DFT results

compound, space group, method, remark, result
Ga2AlLuO6, Cm, GGA-PBE, -, unit cell volume 232.8 Å³; number of atoms in the cell 20
SnZnAu2S4, I-42m, PET-MAD-S 1.6 (machine-learned potential), -, unit-cell volume 359.1 Å³; number of formula units Z 2
NiAs-type TiS, -, r2SCAN+rVV10, -, cell volume (4 atoms) 59.00 Å³
CdP2, I4122, r2SCANh, -, unit-cell volume (Z = 4) 268.1 Å³
UPS, P4/nmm, r²SCAN, -, cell volume 119.3 Å³; number of atoms in the cell 6
CeTe4Br6, C2/m, r2SCAN+rVV10, -, unit cell volume (Z = 2) 810.7 Å³
SnPt2Y, Fm-3m, PET-OMAD-S (machine-learned potential), -, unit-cell volume 304.3 Å³; number of formula units Z 4; volume per atom 19.02 Å³
ZrAl12Sr7O24Se2, Cm, r²SCAN, -, cell volume V 1589 Å³; number of atoms in the cell 92
SeF6, R-3, r2SCAN+rVV10, -, "volume of the unit cell (hexagonal axes, 21 atoms) 269.2 Å³"
Zn3HgTe4, Pmm2, vdW-DF3-opt1, -, volume of the unit cell 238.3 Å³; number of formula units Z 1
NaInCl4, I-4, HSE, doubtful: it relaxed to a cell whose proportions differ from the given one's by over 8%, cell volume V 465.9 Å³; number of atoms in the cell 12; volume per atom 38.82 Å³
HfEr3N4, Cmmm, r²SCAN, -, unit-cell volume 211.4 Å³; number of formula units Z 2; volume per atom 13.21 Å³